Calculated properties

Formula & Space group & Theory & Result \\
\hline
Hf3 O1 & R-3c & r2SCAN & volume of the conventional unit cell (hexagonal axes, Z = 6) 411.4 Å³ \\
Ge1 Hf1 Ti1 & Ima2 & optB88-vdW & cell volume 217.4 Å³; number of formula units Z 4; volume per atom 18.11 Å³ \\
Ag1 Ru2 W1 & Cmcm & r2SCAN & unit cell volume (Z = 4) 236.1 Å³ \\
Lu2 O4 Sr1 & Fd-3m & r2SCAN & volume of the unit cell (Z = 8) 887.0 Å³ \\